First-principles data

Sc2GaN3 (I4/mmm), ε_biax = -1% in the (001) plane
functional: r2SCAN
remark: without LO-TO splitting
highest Γ-point phonon frequency: 659 cm^-1

HfIr5Cd4 (P4/mmm)
functional: PET-OMat-S (machine-learned potential)
remark: without LO-TO splitting
highest Γ-point phonon frequency: 175 cm^-1

MnTaO3F (P-1)
functional: r2SCAN+U
remark: without LO-TO splitting
highest Γ-point phonon frequency: 931 cm^-1

ordered Mg0.5Hg0.5S (P-4m2)
functional: LDA
remark: without LO-TO splitting
highest Γ-point phonon frequency: 359 cm^-1

ScBN2 (P3m1)
functional: PET-OMat-S (machine-learned potential)
remark: without LO-TO splitting
highest Γ-point phonon frequency: 1066 cm^-1

Nb4Au3 (P6/mmm)
functional: r2SCAN
remark: without LO-TO splitting
highest Γ-point phonon frequency: 265 cm^-1

AgHfO(AsO4) (C2/c)
functional: r2SCAN
remark: has imaginary modes; without LO-TO splitting
highest Γ-point phonon frequency: 913 cm^-1

CaCu2Se2 (P-3m1)
functional: GAM
remark: without LO-TO splitting
highest Γ-point phonon frequency: 186 cm^-1